Computed values

Formula & Space group & Functional & Result & measured \\
\hline
rhombohedral O$_{8}$P$_{2}$RuTl & R-3 & DFT-r2SCAN & mass density 4.82 g cm⁻³; cohesive energy (E$_{coh}$) 4.96 eV per atom & - \\
hexagonal F$_{4}$GaK & P-6 & DFT-r2SCAN & mass density 3.34 g cm⁻³; decomposition energy (negative if stable) 41 meV/atom; cohesive energy (E$_{coh}$) 4.19 eV per atom & - \\
Fe2AsS3 & P21 & DFT-r2SCAN & mass density 5.53 g cm⁻³; decomposition energy (negative if stable) 103 meV/atom; cohesive energy (E$_{coh}$) 3.86 eV per atom & - \\
monoclinic double perovskite CrO$_{6}$SbSr$_{2}$ & C2/m & r²SCAN+U & mass density 6.03 g cm⁻³ & - \\
CsRb2Au5Zn2 & Amm2 & DFT-r2SCAN & mass density 8.51 g cm⁻³; decomposition energy (negative if stable) 43 meV/atom; cohesive energy (E$_{coh}$) 2.53 eV per atom; density of states at the Fermi level 0.20 per eV per atom & - \\
ScTeCl & Pmmn & r²SCAN+rVV10 & mass density 4.03 g cm⁻³; decomposition energy (negative if stable) 42 meV/atom; cohesive energy (E$_{coh}$) 4.55 eV per atom & - \\
hexagonal AlI$_{3}$O$_{9}$ & P6$_{3}$ & DFT-r2SCAN & mass density 4.95 g cm⁻³; decomposition energy (negative if stable) -49 meV/atom; cohesive energy (E$_{coh}$) 3.40 eV per atom & - \\
tychite (C$_{4}$Mg$_{2}$Na$_{6}$O$_{16}$S) & - & DFT-r2SCAN & mass density 2.62 g cm⁻³; decomposition energy (negative if stable) -4 meV/atom; cohesive energy (E$_{coh}$) 5.09 eV per atom & density 2.588 g/cm³ (tychite) \\